{"compound": "Pd2CuAl", "space_group": "P4/mmm", "method": "r2SCAN", "average Bader volume per Pd atom [Å³]": 18.5, "average Bader volume per Cu atom [Å³]": 11.4, "average Bader volume per Al atom [Å³]": 5.9}
{"compound": "Hf4Ti2Ga3C3", "space_group": "C2/c", "method": "r2SCAN", "average Bader volume per Hf atom [Å³]": 13.6, "average Bader volume per Ti atom [Å³]": 9.7, "average Bader volume per Ga atom [Å³]": 22.9, "average Bader volume per C atom [Å³]": 13.7}
{"compound": "Sr2CaPt4In3", "space_group": "P-4m2", "method": "r2SCAN", "average Bader volume per Sr atom [Å³]": 20.1, "average Bader volume per Ca atom [Å³]": 13.7, "average Bader volume per Pt atom [Å³]": 30.7, "average Bader volume per In atom [Å³]": 21.7}
{"compound": "Ce3W2N6", "space_group": "I4/mmm", "method": "r2SCAN", "average Bader volume per Ce atom [Å³]": 17.7, "average Bader volume per W atom [Å³]": 12.2, "average Bader volume per N atom [Å³]": 12.7}
{"compound": "Fr2Pt3Te4", "space_group": "Fmmm", "method": "r2SCAN+rVV10", "average Bader volume per Fr atom [Å³]": 41.7, "average Bader volume per Pt atom [Å³]": 25.4, "average Bader volume per Te atom [Å³]": 36.3}
{"compound": "Ba2PrNbO6", "space_group": "R-3", "method": "r2SCAN", "average Bader volume per Ba atom [Å³]": 23.6, "average Bader volume per Pr atom [Å³]": 16.6, "average Bader volume per Nb atom [Å³]": 8.9, "average Bader volume per O atom [Å³]": 14.6}
{"compound": "C18N2S2Br2F10", "space_group": "P21/c", "method": "r2SCAN+rVV10", "average Bader volume per C atom [Å³]": 8.5, "average Bader volume per N atom [Å³]": 15.1, "average Bader volume per S atom [Å³]": 25.1, "average Bader volume per Br atom [Å³]": 34.5, "average Bader volume per F atom [Å³]": 15.0}
{"compound": "ScCuAu4Zn2", "space_group": "R-3m", "method": "r2SCAN", "average Bader volume per Sc atom [Å³]": 10.2, "average Bader volume per Cu atom [Å³]": 11.3, "average Bader volume per Au atom [Å³]": 21.0, "average Bader volume per Zn atom [Å³]": 12.2}
{"compound": "Ba2Mg(OH)6", "space_group": "P2_1/c", "method": "r2SCAN", "average Bader volume per Ba atom [Å³]": 23.0, "average Bader volume per Mg atom [Å³]": 4.7, "average Bader volume per O atom [Å³]": 15.4, "average Bader volume per H atom [Å³]": 2.2}
{"compound": "Cs5PdAs2", "space_group": "P6_3/mmc", "method": "r2SCAN+rVV10", "average Bader volume per Cs atom [Å³]": 40.1, "average Bader volume per Pd atom [Å³]": 30.9, "average Bader volume per As atom [Å³]": 45.1}
{"compound": "Lu5Pd2Sb", "space_group": "I4/mcm", "method": "r2SCAN", "average Bader volume per Lu atom [Å³]": 18.1, "average Bader volume per Pd atom [Å³]": 29.4, "average Bader volume per Sb atom [Å³]": 39.2}
{"compound": "PdIr2F9", "space_group": "P321", "method": "r2SCAN", "average Bader volume per Pd atom [Å³]": 16.4, "average Bader volume per Ir atom [Å³]": 12.8, "average Bader volume per F atom [Å³]": 13.4}
{"compound": "Ca2Mg3Ir2", "space_group": "C2/m", "method": "r2SCAN", "average Bader volume per Ca atom [Å³]": 14.9, "average Bader volume per Mg atom [Å³]": 9.9, "average Bader volume per Ir atom [Å³]": 45.6}
{"compound": "C12H16BrFN2Pd", "space_group": "P-1", "method": "r2SCAN+rVV10", "average Bader volume per N atom [Å³]": 14.6, "average Bader volume per H atom [Å³]": 6.4, "average Bader volume per Pd atom [Å³]": 22.1, "average Bader volume per C atom [Å³]": 10.0, "average Bader volume per Br atom [Å³]": 38.7, "average Bader volume per F atom [Å³]": 16.7}
{"compound": "Mg2CdO3", "space_group": "P-3m1", "method": "r2SCAN", "average Bader volume per Mg atom [Å³]": 4.6, "average Bader volume per Cd atom [Å³]": 13.0, "average Bader volume per O atom [Å³]": 13.7}
{"compound": "UCu2P2", "space_group": "P-3m1", "method": "r2SCAN", "average Bader volume per U atom [Å³]": 19.6, "average Bader volume per Cu atom [Å³]": 12.8, "average Bader volume per P atom [Å³]": 19.6}
{"compound": "(NH4)2PuCl6", "space_group": "Fm-3m", "method": "r2SCAN+rVV10", "average Bader volume per N atom [Å³]": 15.9, "average Bader volume per H atom [Å³]": 3.1, "average Bader volume per Pu atom [Å³]": 17.6, "average Bader volume per Cl atom [Å³]": 31.1}
{"compound": "CaLaAu2Sb2", "space_group": "P6_3/mmc", "method": "r2SCAN+rVV10", "average Bader volume per Ca atom [Å³]": 15.2, "average Bader volume per La atom [Å³]": 21.7, "average Bader volume per Au atom [Å³]": 27.1, "average Bader volume per Sb atom [Å³]": 32.8}
{"compound": "MoCl2", "space_group": "Cmce", "method": "r2SCAN+U+rVV10", "average Bader volume per Mo atom [Å³]": 13.1, "average Bader volume per Cl atom [Å³]": 28.4}
{"compound": "La6Ag2ON", "space_group": "P21/c", "method": "r2SCAN+rVV10", "average Bader volume per La atom [Å³]": 25.8, "average Bader volume per Ag atom [Å³]": 36.0, "average Bader volume per O atom [Å³]": 13.7, "average Bader volume per N atom [Å³]": 15.1}
{"compound": "Cs2Tl3Cl5", "space_group": "C2/m", "method": "r2SCAN+rVV10", "average Bader volume per Cs atom [Å³]": 38.6, "average Bader volume per Tl atom [Å³]": 33.6, "average Bader volume per Cl atom [Å³]": 34.8}
{"compound": "Hf3Si2", "space_group": "P4/mbm", "method": "r2SCAN", "average Bader volume per Hf atom [Å³]": 15.9, "average Bader volume per Si atom [Å³]": 20.9}
{"compound": "Sr2Rh3PtBi4", "space_group": "P-4m2", "method": "r2SCAN+rVV10", "average Bader volume per Sr atom [Å³]": 19.8, "average Bader volume per Rh atom [Å³]": 23.5, "average Bader volume per Pt atom [Å³]": 26.1, "average Bader volume per Bi atom [Å³]": 26.4}
{"compound": "Ba2PbNpO6", "space_group": "C2/m", "method": "r2SCAN+U", "average Bader volume per Ba atom [Å³]": 24.7, "average Bader volume per Pb atom [Å³]": 20.3, "average Bader volume per Np atom [Å³]": 13.8, "average Bader volume per O atom [Å³]": 15.1}
{"compound": "Li2EuHfF8", "space_group": "I-4", "method": "r2SCAN", "average Bader volume per Li atom [Å³]": 3.2, "average Bader volume per Eu atom [Å³]": 17.4, "average Bader volume per Hf atom [Å³]": 9.3, "average Bader volume per F atom [Å³]": 14.1}
{"compound": "Hg3AsSe4Br", "space_group": "P6_3mc", "method": "r2SCAN+rVV10", "average Bader volume per Hg atom [Å³]": 25.0, "average Bader volume per As atom [Å³]": 24.8, "average Bader volume per Se atom [Å³]": 28.1, "average Bader volume per Br atom [Å³]": 34.4}
{"compound": "C12H8Br2CoN4", "space_group": "Pnnm", "method": "r2SCAN+rVV10", "average Bader volume per Co atom [Å³]": 10.7, "average Bader volume per C atom [Å³]": 10.7, "average Bader volume per N atom [Å³]": 18.5, "average Bader volume per H atom [Å³]": 5.8, "average Bader volume per Br atom [Å³]": 33.0}
{"compound": "LaCuAsF", "space_group": "P4/nmm", "method": "r2SCAN", "average Bader volume per La atom [Å³]": 19.7, "average Bader volume per Cu atom [Å³]": 13.3, "average Bader volume per As atom [Å³]": 24.1, "average Bader volume per F atom [Å³]": 12.7}
{"compound": "Ni4Rh7Ir", "space_group": "P-1", "method": "r2SCAN", "average Bader volume per Ni atom [Å³]": 10.5, "average Bader volume per Rh atom [Å³]": 14.0, "average Bader volume per Ir atom [Å³]": 15.2}
{"compound": "Fr2Np3O8(TeO3)2", "space_group": "P-1", "method": "r2SCAN+U", "average Bader volume per Fr atom [Å³]": 42.0, "average Bader volume per Np atom [Å³]": 14.3, "average Bader volume per Te atom [Å³]": 23.4, "average Bader volume per O atom [Å³]": 16.5}
{"compound": "Y3ScAu2", "space_group": "Pmc2_1", "method": "r2SCAN", "average Bader volume per Y atom [Å³]": 17.9, "average Bader volume per Sc atom [Å³]": 15.2, "average Bader volume per Au atom [Å³]": 41.1}
{"compound": "platinum(IV) sulfate", "space_group": "P2_1/c", "method": "r2SCAN+rVV10", "average Bader volume per Pt atom [Å³]": 12.9, "average Bader volume per S atom [Å³]": 3.7, "average Bader volume per O atom [Å³]": 14.9}